Compound & Symmetry & Method & Result \\
\hline
Cs₂Po₄RbTa & I4̄2m, no. 121 & r²SCAN shifted to the HSE06 gap+SOC & long-wavelength refractive index 2.44; clamped-ion dielectric permittivity ε(∞) 5.96; refractive index at a wavelength of 589 nm 2.87; optical anisotropy Δn in the long-wavelength limit 0.024; birefringence at 589 nm 0.031; optical absorption edge at 1 μm⁻¹ (direct transitions only) 1.40 eV \\
Ba₄Cl₁₀Pb & R3̄m, no. 166 & r²SCAN+rVV10 shifted to the HSE06 gap & long-wavelength refractive index 1.79; clamped-ion dielectric permittivity ε(∞) 3.20; refractive index at a wavelength of 589 nm 1.82; optical anisotropy Δn in the long-wavelength limit 0.000; birefringence at 589 nm 0.001; Abbe number (νd) 34 \\
AgF₆Zn & R3̄, no. 148 & r²SCAN shifted to the HSE06 gap & long-wavelength refractive index 2.45; clamped-ion dielectric permittivity ε(∞) 5.99; refractive index at a wavelength of 589 nm 2.48; optical anisotropy Δn in the long-wavelength limit 0.231; birefringence at 589 nm 1.100; optical absorption edge at 1 μm⁻¹ (direct transitions only) 1.67 eV \\
HgNa₄P₂ & R3̄m, no. 166 & r²SCAN+rVV10 shifted to the HSE06 gap & long-wavelength refractive index 2.44; clamped-ion dielectric permittivity ε(∞) 5.94; refractive index at a wavelength of 589 nm 2.87; optical anisotropy Δn in the long-wavelength limit 0.810; birefringence at 589 nm 1.273; optical absorption edge at 1 μm⁻¹ (direct transitions only) 2.06 eV \\
Ag2Mg2SeO6 & C2/m & r²SCAN shifted to the HSE06 gap & long-wavelength refractive index 1.94; clamped-ion dielectric permittivity ε(∞) 3.76; refractive index at a wavelength of 589 nm 1.99; optical anisotropy Δn in the long-wavelength limit 0.038; birefringence at 589 nm 0.047; optical absorption edge at 1 μm⁻¹ (direct transitions only) 3.81 eV \\
Ho₂Se₆Tl₃Tm & C2/m, no. 12 & r²SCAN+rVV10 shifted to the HSE06 gap & long-wavelength refractive index 2.74; clamped-ion dielectric permittivity ε(∞) 7.49; refractive index at a wavelength of 589 nm 2.98; optical anisotropy Δn in the long-wavelength limit 0.108; birefringence at 589 nm 0.140; optical absorption edge at 1 μm⁻¹ (direct transitions only) 2.95 eV \\
CdInLiO₃ & P2₁/m, no. 11 & r²SCAN shifted to the HSE06 gap & long-wavelength refractive index 2.01; clamped-ion dielectric permittivity ε(∞) 4.05; refractive index at a wavelength of 589 nm 2.08; optical anisotropy Δn in the long-wavelength limit 0.035; birefringence at 589 nm 0.034; optical absorption edge at 1 μm⁻¹ (direct transitions only) 2.92 eV \\
C₁₀H₈Dy₂N₄O₁₄S & C2/c, no. 15 & r²SCAN+rVV10 shifted to the HSE06 gap & long-wavelength refractive index 1.72; clamped-ion dielectric permittivity ε(∞) 2.96; refractive index at a wavelength of 589 nm 1.75; optical anisotropy Δn in the long-wavelength limit 0.267; birefringence at 589 nm 0.296; Abbe number (νd) 29 \\